DFT results

formula & space group & system & theory & remark & result \\
\hline
ReMoSe$_{4}$ & - & nanosheet & LDA & - & D(E) averaged from about 0.2 eV below to about 0.2 eV above E$_{F}$ 0.482 states/eV per atom \\
NbSr$_{2}$N$_{3}$ & C2/c, No. 15 & - & the Bethe-Salpeter equation (on r²SCAN's bands) & - & BSE-calculated electron–hole binding energy of the lowest-lying spin-singlet exciton 0.461 eV; energy of the first bright exciton relative to the lowest singlet exciton 36 meV; energy difference ΔE between the first non-dark singlet state and the lowest singlet state 36 meV; total oscillator strength per unit volume of the lowest-energy bright exciton 0.54 per nm³; first bright exciton's oscillator strength in its most strongly absorbed polarisation 1.6 per nm³; singlet–triplet energy gap ΔE$_{ST}$ 56.5 meV \\
alpha-elemental tin & Fd$\bar{3}$m, No. 227 & -1.5% biaxial strain in the (001) plane & MACE-MPA-0 (machine-learned potential) & - & total energy per atom referenced to zero strain 2.153 meV per atom; mean biaxial stress (tension positive) -0.648 GPa \\
MoZnN$_{2}$ & P6$_{3}$/mmc, No. 194 & - & an optimally tuned hybrid (PBE-based, with a spin-orbit correction) & - & offset of the lowest direct gap above the band gap, calculated with the optimally tuned hybrid 0.97 eV \\
PbSrI & P4/nmm, No. 129 & - & r²SCAN+rVV10, for the best-conducting or the mean polarisation & - & first plasmon energy E$_{p}$ (best-conducting or mean polarisation) 2.60 eV \\
SnRhK$_{3}$ & P4/nmm, No. 129 & - & PBEsol & - & formation enthalpy -0.16 eV per atom \\
Nb$_{2}$WTa & Fm$\bar{3}$m, No. 225 & - & PBEsol & - & cell volume per atom 17.0 A^3/atom \\
Ti$_{2}$TaC$_{3}$ & P$\bar{3}$m1, No. 164 & - & PBE & doubtful: it includes the strain energy of another functional's geometry & formation enthalpy -0.89 eV per atom \\